First-principles data

crystal; space group; case; theory; binding energy of the complex for Al_Ge^{0} + Al_Ge^{0} -> (Al_Ge–Al_Ge)^{0} (> 0 is attractive) [eV]; binding energy of the complex for Al_Ge^{-} + Al_Ge^{0} -> (Al_Ge–Al_Ge)^{-} (> 0 is attractive) [eV]; binding energy of the complex for Al_Ge^{-} + Al_Ge^{-} -> (Al_Ge–Al_Ge)^{2-} (> 0 is attractive) [eV]
rutile GeO2; P4_2/mnm, tetragonal; aluminum–aluminum complex (Al_Ge–Al_Ge); HSE; 0.26; 0.25; -0.37